Calculated properties

When a pair made of a substitutional C impurity at the N site and a substitutional Ge impurity at the Al site in wurtzite AlN (space group P63mc, hexagonal) is calculated with DFT (r2SCAN), the lowest energy found relative to the nearest-neighbour configuration for defects 3.08 Å apart in charge state 0 is 0.97 eV, the lowest energy found relative to the nearest-neighbour configuration for defects 3.64 Å apart in charge state 0 is 0.99 eV and the lowest energy found relative to the nearest-neighbour configuration for defects 4.37 Å apart in charge state 0 is 1.03 eV. When F on O's site next to In on Sn's site in rutile SnO2 (space group P42/mnm) is calculated with DFT (r2SCAN), the lowest energy found relative to the nearest-neighbour configuration for defects 3.61 Å apart in charge state 0 is 0.40 eV, the lowest energy found relative to the nearest-neighbour configuration for defects 3.81 Å apart in charge state 0 is 0.34 eV, the lowest energy found relative to the nearest-neighbour configuration for defects 4.26 Å apart in charge state 0 is 0.42 eV, the lowest energy found relative to the nearest-neighbour configuration for defects 4.67 Å apart in charge state 0 is 0.32 eV and the lowest energy found relative to the nearest-neighbour configuration for defects 4.83 Å apart in charge state 0 is 0.40 eV. We ran DFT (r2SCAN) on a pair made of a substitutional C impurity at the Si site and a substitutional Mg impurity at the Si site in beta-Si3N4 and found that its lowest energy found relative to the nearest-neighbour configuration for defects 3.89 Å apart in charge state -2 is 0.64 eV. We ran DFT (r2SCAN) on a pair made of a substitutional Hf impurity at the Zr site and a substitutional N impurity at the O site in baddeleyite (ZrO2) and found that its lowest energy found relative to the nearest-neighbour configuration for defects 4.63 Å apart in charge state -1 is 0.00 eV and its lowest energy found relative to the nearest-neighbour configuration for defects 4.94 Å apart in charge state -1 is 0.00 eV. We ran DFT (r2SCAN) on Sc on Ga's site next to Zn on Ga's site in wurtzite GaN (space group P63mc) and found that its lowest energy found relative to the nearest-neighbour configuration for defects 4.5 Å apart in charge state -1 is 0.02 eV. We ran DFT (r2SCAN) on a pair made of a substitutional Mg impurity at the In site and an O vacancy in c-In2O3 and found that its lowest energy found relative to the nearest-neighbour configuration for defects 3.83 Å apart in charge state +1 is 0.48 eV, its lowest energy found relative to the nearest-neighbour configuration for defects 4.03 Å apart in charge state +1 is 0.50 eV, its lowest energy found relative to the nearest-neighbour configuration for defects 4.28 Å apart in charge state +1 is 0.53 eV, its lowest energy found relative to the nearest-neighbour configuration for defects 4.3 Å apart in charge state +1 is 0.52 eV, its lowest energy found relative to the nearest-neighbour configuration for defects 4.31 Å apart in charge state +1 is 0.48 eV and its lowest energy found relative to the nearest-neighbour configuration for defects 4.34 Å apart in charge state +1 is 0.49 eV.